Computed values

compound, symmetry, case, method, remark, result
Pnma LaRhO3(001) on Pnma SrZrO3(001), -, -, r²SCAN+rVV10 with HSE06 band edges, -, valence-band offset (film minus the substrate) 1.76 eV; conduction-band offset (film minus the substrate) -1.40 eV
La2ReO5, I4/m, electrons, r²SCAN + spin-orbit coupling, "The undoped crystal's own electrons and holes change the coefficient by 10 μV/K or more up to 10¹⁹ per cm³ at 900 K, and the second set's often at heavier doping and lower temperature too. Those values, of which some even have their sign reversed, hang on the gap, and on giving electrons and holes the same relaxation time. r2SCAN usually makes a gap too narrow. HSE06 gives these bands a gap of 1.98 eV", 600 K Seebeck coefficient when doped to 1e+18 carriers per cubic centimeter -756 uV/K; 600 K Seebeck coefficient when doped to 1e+19 carriers per cubic centimeter -559 uV/K; 600 K Seebeck coefficient when doped to 1e+20 carriers per cubic centimeter -360 uV/K; 600 K Seebeck coefficient when doped to 1e+21 carriers per cubic centimeter -157 uV/K
ordered Sr₀.₂₅Ca₀.₇₅Zn₂, P3m1, -, r2SCAN, -, hyperbolic bandwidth 0.00 eV; average imaginary part of the interband relative permittivity (800–2500 nm) 40
Y₂Ru₃Al, R3̄m, -, r2SCAN, -, "bare plasma frequency ω_pl 4.15 eV; RMS Fermi velocity 4.44 ×10⁵ m/s; ρλ 13.7 ×10⁻¹⁶ Ω m²; ħω_p,min 4.02 eV; largest principal plasma frequency 4.41 eV; best-axis ρλ 13.5 ×10⁻¹⁶ Ω m²"
LiEu₂, I4/mmm, -, r2SCAN, -, absorption cross section per unit volume of a small sphere in water from 400 to 700 nm 36 μm²/μm³; absorption cross section per unit volume of a small sphere in water from 700 to 1350 nm 7.6 μm²/μm³
a-Ge₁₄S₁₆Se₅₀Si₂₀, -, -, r²SCAN with HSE06's shift, a learned potential made the glass, n at 1550 nm 2.173
CuGaAlO₄, P4₁22, -, r²SCAN+U, -, mean Bader atomic volume of copper 8.5 Å^3; mean Bader atomic volume of gallium 8.7 Å^3; mean Bader atomic volume of aluminum 3.2 Å^3; mean Bader atomic volume of oxygen 12.0 Å^3
ScNiB₄, Pbam, -, r2SCAN, -, absolute value of the nuclear quadrupole coupling constant of nickel 14.3 MHz; frequency of the uppermost Ni NQR line 7.29 MHz
ordered MgTe₀.₇₅S₀.₂₅, P4̄3m, -, r²SCAN+rVV10, -, enthalpy of formation -1.15 eV/atom
Ba₄CuAgSb₂O₈, I4/mmm, -, r2SCAN, -, computed VBM–CBM gap 0.00 eV
vanadyl difluoride (VOF₂), P2₁/c, -, HSE06, -, max. abs. magnetic moment per V atom (within atomic spheres) 0.74 μ_B; max. abs. magnetic moment per O atom (within atomic spheres) 0.12 μ_B
SrNb6O16, Amm2, -, r²SCAN shifted to the HSE06 gap, -, direct-transition absorption onset at α = 1 × 10⁴ cm⁻¹ 3.89 eV; computed onset–gap separation (E_onset − E_gap) 0.76 eV; direct-transition absorption onset at α = 10 × 10⁴ cm⁻¹ 4.12 eV; direct absorption coefficient at 589 nm 0.00 per μm; theoretical maximum power conversion efficiency of a 0.5 μm thick solar cell from direct absorption 0.1 %
LaCuSnS₃, Pnma, Mössbauer hyperfine parameters of 119Sn, r2SCAN, -, Sn Mössbauer shift δ (w.r.t. CaSnO₃ or SnO₂) 3.74 mm/s; electric quadrupole splitting at the tin nucleus 0.65 mm/s; electric field gradient (EFG) V_zz at tin nuclei 6.82 ×10²¹ V/m²; Sn quadrupolar asymmetry parameter η_Q 0.98
CaMg₂As₂, P3̄m1, n-type conduction, r²SCAN + spin-orbit coupling, -, 900 K Seebeck coefficient when doped to 1e+18 carriers per cubic centimeter -686 uV/K; 900 K Seebeck coefficient when doped to 1e+19 carriers per cubic centimeter -488 uV/K; 900 K Seebeck coefficient when doped to 1e+20 carriers per cubic centimeter -291 uV/K; 900 K Seebeck coefficient when doped to 1e+21 carriers per cubic centimeter -110 uV/K
cubic scandia, Ia3̄, Al-vacancy pair (Al_Sc–Va_Sc), HSE06, -, total magnetisation (charge state 0) 1 μ_B; total magnetisation (charge state -3) 0 μ_B
Ag₃TaTe₄, P4̄3m, positive charge carriers (holes), HSE06 + spin-orbit coupling, -, maximum PF/τ at 300 K 6.8 ×10¹⁰ W/(m K² s); maximum PF/τ at 600 K 21 ×10¹⁰ W/(m K² s); maximum PF/τ at 900 K 35 ×10¹⁰ W/(m K² s)